DFT results

Within GGA-PBEsol, LaNi$_{2}$Al$_{5}$ [Immm, orthorhombic] is found to have a cell volume per atom of 16.8 Å³/atom.
Within MACE-MPA-0 (machine-learned potential), AuCuS [Cmcm, orthorhombic] is found to have a cell volume per atom of 19.2 Å³/atom.